Calculated properties

compound & space group & method & remark & CBM effective mass [mₑ] \\
\hline
Cs3NpS4 & Cmmm & r²SCAN+rVV10 & - & 5.00 \\
Li3WO3F3 & R3 & r²SCAN & doubtful & 5.79 \\
Ag2MgGeO4 & I-4 & r²SCAN & - & 0.32 \\
Tl2Cr2GeSe6 & C2/m & r²SCAN+rVV10 & - & 1.40 \\
BaSn2S3 & P-3m1 & WC & - & 0.22 \\
Ac2MgMoO6 & P-1 & r²SCAN+U & - & 2.40 \\
In2Mg2O5 & P-3m1 & rev-vdW-DF2 & - & 0.26 \\
MgCdZnO3 & P3m1 & LDA (VWN) & - & 0.16 \\